DFT results

Formula, Symmetry, Method, Remark, Result
Pr₂CoO₄, "Cmce, #64", r2SCAN+U, -, conventional cell volume (28 atoms) 381.4 Å³
CoPt₂Ni₃, "Cm, #8", EAM (force field), -, conventional cell volume (Z = 2) 143.1 Å³
NbIr₂Ga, "I4/mmm, #139", PBEsol, -, conventional cell volume (Z = 2) 118.5 Å³
K₃Mn₂FeF₉, "P6₃/mmc, #194", PBE+U, -, conventional cell volume 473.1 Å³; number of atoms in the cell 30
PtCu, "P4/nmm, #129", EAM (force field), -, conventional cell volume (4 atoms) 52.16 Å³
Mn₂SeTe, "P-6m2, #187", MACE-MPA-0 (machine-learned potential), not the ground state, conventional cell volume 87.10 Å³; number of formula units Z 1
NbNiAs2, Pnma, r2SCAN, -, conventional cell volume 247.0 Å³; number of atoms in the cell 16
ZrTa2B3, P-3m1, MACE-MPA-0 (machine-learned potential), -, conventional cell volume (Z = 1) 77.39 Å³
β-dinickel diphosphate, -, r2SCAN+U, -, conventional cell volume 231.4 Å³; number of formula units Z 2
LaMn₂Sn₂, "I4/mmm, #139", PBEsol, not the ground state, conventional cell volume (10 atoms) 223.8 Å³
ScMo2Cr, P2/m, PBEsol, -, conventional cell volume (4 atoms) 60.77 Å³
L10 TiRh, -, vdW-DF3-opt2, -, conventional cell volume (Z = 1) 29.33 Å³; volume per atom 14.66 Å³